formula  space group  functional  E_hull [meV atom⁻¹]  cohesion energy [eV per atom]  mass per unit volume [g cm⁻³]
C15H17F2NO2  P21  r2SCAN+rVV10  253  4.78  1.46